At the r2SCAN+rVV10 level, Tb6IrI10 (space group P-1) shows an elastic tensor component C24 of -0.6 GPa, an elastic tensor component C25 of -1.8 GPa, an elastic tensor component C26 of -5.8 GPa, an elastic tensor component C34 of -5.8 GPa, an elastic tensor component C35 of -3.8 GPa and an elastic tensor component C36 of 0.7 GPa.